First-principles data

Compound, Symmetry, Theory, Result
Al3Au2Ca2Mg, Cm, r2SCAN, imaginary dielectric function ε_2 (interband only) at 3 eV 12; imaginary dielectric function ε_2 (interband only) at 5 eV 4.1
Ta5Ga3, I4/mcm, r2SCAN, imaginary dielectric function ε_2 (interband only) at 3 eV 15; imaginary dielectric function ε_2 (interband only) at 5 eV 12
AlTaTi, Pnma, r2SCAN, imaginary dielectric function ε_2 (interband only) at 3 eV 20; imaginary dielectric function ε_2 (interband only) at 5 eV 8.3
LaNi2Sn, Pnma, r2SCAN, imaginary dielectric function ε_2 (interband only) at 0.5 eV 38; imaginary dielectric function ε_2 (interband only) at 0.75 eV 38; imaginary dielectric function ε_2 (interband only) at 1 eV 36; imaginary dielectric function ε_2 (interband only) at 1.25 eV 35; imaginary dielectric function ε_2 (interband only) at 1.5 eV 28; imaginary dielectric function ε_2 (interband only) at 2 eV 22
TaNiPd, Cmcm, r2SCAN, imaginary dielectric function ε_2 (interband only) at 0.5 eV 59; imaginary dielectric function ε_2 (interband only) at 0.75 eV 47; imaginary dielectric function ε_2 (interband only) at 1 eV 35; imaginary dielectric function ε_2 (interband only) at 1.25 eV 24; imaginary dielectric function ε_2 (interband only) at 1.5 eV 21; imaginary dielectric function ε_2 (interband only) at 2 eV 23
HfV6Ge6, P6/mmm, r2SCAN, imaginary dielectric function ε_2 (interband only) at 3 eV 16; imaginary dielectric function ε_2 (interband only) at 5 eV 15
Au6CuMg, P4/mmm, r2SCAN, imaginary dielectric function ε_2 (interband only) at 3 eV 10; imaginary dielectric function ε_2 (interband only) at 5 eV 4.6
BaMg3Ga2, Immm, r2SCAN, imaginary dielectric function ε_2 (interband only) at 0.5 eV 24; imaginary dielectric function ε_2 (interband only) at 0.75 eV 19; imaginary dielectric function ε_2 (interband only) at 1 eV 22; imaginary dielectric function ε_2 (interband only) at 1.25 eV 24; imaginary dielectric function ε_2 (interband only) at 1.5 eV 31; imaginary dielectric function ε_2 (interband only) at 2 eV 32
LaCo2Ga, R-3m, r2SCAN, imaginary dielectric function ε_2 (interband only) at 3 eV 11; imaginary dielectric function ε_2 (interband only) at 5 eV 5.9
Sc4RuAl, F-43m, r2SCAN, imaginary dielectric function ε_2 (interband only) at 3 eV 13; imaginary dielectric function ε_2 (interband only) at 5 eV 6.5
Ca2PdPt3Sn4, P-4m2, r2SCAN, imaginary dielectric function ε_2 (interband only) at 0.5 eV 57; imaginary dielectric function ε_2 (interband only) at 0.75 eV 62; imaginary dielectric function ε_2 (interband only) at 1 eV 38; imaginary dielectric function ε_2 (interband only) at 1.25 eV 25; imaginary dielectric function ε_2 (interband only) at 1.5 eV 20; imaginary dielectric function ε_2 (interband only) at 2 eV 11
CaIrZn11, C2/m, r2SCAN, imaginary dielectric function ε_2 (interband only) at 0.5 eV 108; imaginary dielectric function ε_2 (interband only) at 0.75 eV 65; imaginary dielectric function ε_2 (interband only) at 1 eV 56; imaginary dielectric function ε_2 (interband only) at 1.25 eV 42; imaginary dielectric function ε_2 (interband only) at 1.5 eV 31; imaginary dielectric function ε_2 (interband only) at 2 eV 19